## Pt3Ag2Au4 (C2/m, monoclinic), (13-1) surface
r2SCAN+rVV10 results
surface energy: 1.46 J m-2

## AsTeSe4 (C2/m, monoclinic), (110) surface
r2SCAN+rVV10 results
surface energy: 0.25 J m-2

## Y11Ni4In9 (Cmmm), (010) surface, ending in 2 In over 2 Y
DFT (r2SCAN) results
surface energy: 1.26 J m-2

## La4Mg7Ge6 (C2/m, monoclinic), (010) surface, top layer La4Mg7Ge6, then La4Mg7Ge6
DFT (r2SCAN) results
surface energy: 1.06 J m-2

## LaSm3Fe4O12 (Pm, monoclinic), (100) surface
r2SCAN+U results
surface energy: 1.41 J m-2

## RbUO3Cl (P21/m, monoclinic), (100) surface, top layer Rb, then O
DFT (r2SCAN) results
surface energy: 0.21 J m-2

## CoAg (P-3m1, trigonal), (10-10) surface, thickness t = 4.7 Å
EAM (force field) results
surface energy: 1.18 J m-2

## NaGeBiTe3 (P3m1, trigonal), (11-20) surface, thickness t = 8.6 Å
MACE-MPA-0 (machine-learned potential) results
surface energy: 0.23 J m-2

## Ag6SnF12 (R-3, rhombohedral), (01-12) surface
DFT (r2SCAN) results
surface energy: 0.33 J m-2

## Zr3Cu4Si2 (P-62m, hexagonal), (10-10) surface
DFT (r2SCAN) results
surface energy: 2.16 J m-2

## Ba7Nb(BO3)6 (R-3), (3-2-12) surface, ending in O over 2 O
DFT (r2SCAN) results
surface energy: 0.71 J m-2

## CaZnBi2 (I4/mmm, tetragonal), (101) surface
DFT (r2SCAN) results
surface energy: 0.42 J m-2